Within r2SCAN+rVV10, TlDyIn2Cl6 [R3] (remark: 4f levels left out) is found to have an E above hull of 57 meV/atom, a theoretical density of 4.46 g cm⁻³ and a formation energy per atom including spin-orbit coupling of -1.685 eV atom⁻¹.
Within r2SCAN+rVV10 shifted to the HSE06 gap, KBaAsS3 [P21/c] is found to have a static refractive index n(0) of 2.19, a clamped-ion dielectric permittivity ε(∞) of 4.78, a real refractive index (589 nm) of 2.30, a Δn (long-wavelength limit) of 0.080, a Δn(589 nm) of 0.094 and an Abbe number of 13.
Ta2Nb4In3C3 [C2/c] was studied in DFT-r2SCAN, where its plasma energy equals 4.00 eV, its rms band velocity at the Fermi level equals 4.82 ×10⁵ m/s, its electrical resistivity times electron MFP equals 15.9 ×10⁻¹⁶ Ω m², its lowest free-carrier plasma energy equals 2.90 eV, its highest plasma frequency ω_p in any direction equals 4.45 eV and its ρλ along the most favorable axis equals 13.3 ×10⁻¹⁶ Ω m².
ScMnP [P-62m] was studied in DFT-r2SCAN, where its modulus of rigidity equals 85.8 GPa, its Young's modulus equals 206 GPa, its Poisson's ratio ν equals 0.20, its theoretical density equals 4.71 g cm⁻³, its bulk modulus (K) equals 115 GPa and its A^U equals 0.22.
Hg2Tl7 [P-3m1] was studied in DFT-r2SCAN, where its width of the photon-energy range with hyperbolic dispersion equals 0.00 eV and its mean ε2 over 800–2500 nm (interband only, no Drude term) equals 55.
Within r2SCAN shifted to the HSE06 gap, thulium oxide [Ia-3] (remark: 4f levels left out) is found to have a static refractive index n(0) of 1.88, a clamped-ion dielectric permittivity ε(∞) of 3.53, a real refractive index (589 nm) of 1.91, an Abbe number of 48, a direct absorption edge (α = 1 μm⁻¹) of 5.67 eV and a theoretical offset of the absorption onset above the band gap of 0.04 eV. Measurements on it find a refractive index of 1.951 (C, at 589 nm).
Within r2SCAN+rVV10, 1L phosphorene contacted by Nb(100) (remark: the sheet didn't stay whole) is found to have a work per unit area to rigidly separate the interface of 6.45 J m⁻², a sheet-to-surface distance of 1.60 Å, a work function Φ of the contact of 3.65 eV and a vacuum-level shift ΔE_vac upon sheet adsorption of 0.958 eV.
Ir5Al4Ge [P4/mmm] (-1% uniaxial strain along [110]) was studied in DFT-PBEsol, where its softest optical mode frequency at q = 0 (negative if unstable) equals 36.51 1/cm.
The (110) surface of Mg2SeTe [I-42d] (4.4 Å film) was studied in optB86b-vdW (remark: doubtful: it includes the strain energy of another functional's geometry), where its surface energy equals 0.5 J m⁻².
Ru2VGe [P4/mmm] was studied in DFT-r2SCAN, where its ρλ figure of merit along the worst transport axis equals 35.5 ×10⁻¹⁶ Ω m².
Within r2SCAN+SOC, Nb3MnGa2C2 [P3m1] is found to have a magneto-crystalline anisotropy energy density K_MCA of 0.21 MJ/m³, a κ (magnetic hardness) of 1.60, a theoretical (BH)_max of 20 kJ/m³ and a spin magnetisation of 0.32 T.
CaGeSe2 [Pm] was studied in HSE06+SOC, where its σ/τ (undoped, 600 K) equals 0.00012 ×10¹⁸ per Ω m s and its σ/τ (undoped, 900 K) equals 0.0073 ×10¹⁸ per Ω m s.
Within DFT-r2SCAN, Y2AgGa9 [P4/mmm] is found to have a near-Fermi-level density of states (DOS, window half-width ≈ 0.4 eV) of 0.280 states/eV per atom.
Within DFT-r2SCAN, HfPdGa [P-62m] is found to have a CIE L* of 79, a redness (a*) of -3, a CIELAB yellow-blue coordinate b* of 3 and a CIE 1976 a,b chroma of 4.
Within DFT-HSE06, K2PuHfO6 [Fm-3m] is found to have a theoretical band gap E_g of 2.2 eV.
MnTi2S4 [R3m] was studied in DFT-r2SCAN, where its Mn 3d partial density of states at the Fermi level per eV per Mn atom equals 0.060, its Ti 3d partial density of states at the Fermi level per eV per Ti atom equals 0.80 and its S 3p partial density of states at the Fermi level per eV per S atom equals 0.038.
Cu2Te2Se5 [C2/m] was studied in r2SCAN+rVV10, where its optical reflectivity R at 450 nm equals 49 %, its optical reflectivity R at 550 nm equals 51 %, its optical reflectivity R at 633 nm equals 51 % and its optical reflectivity R at 650 nm equals 51 %.
In2Al3As4Sb [Imm2] was studied in MS1, where its V/N equals 27 Å³/atom.
Within DFT-PBEsol, CaGeTe2 [R-3m] (at 3 GPa) is found to have a static relative permittivity of 33.
Ta4Pd3Te16 [C2/m] was studied in r2SCAN+rVV10, where its center-to-center distance between adjacent layers in the bulk equals 6.65 Å and its shortest interlayer contact equals 3.77 Å.
Cs3Ba2Mg3I13 [P63/m] was studied in DFT-HSE06, where its theoretical E_g (direct) equals 4.74 eV.
Within r2SCAN with HSE06 band edges, substitutional N on the O site in kappa-alumina (Wyckoff site 4a, x = 0.02, y = 0.82, z = 0.13) (remark: further charges may be stable) is found to have an emission linewidth at room temperature for electron capture by the 0 charge state of 0.89 eV.
C21H25NO6 [P1] was studied in r2SCAN+rVV10, where its E above hull equals 178 meV/atom, its cohesive energy per atom equals 4.84 eV atom⁻¹ and its theoretical density equals 1.35 g cm⁻³.
Li2TeI6 [R-3] was studied in r2SCAN+D3(BJ), where its V/N equals 35 Å³/atom.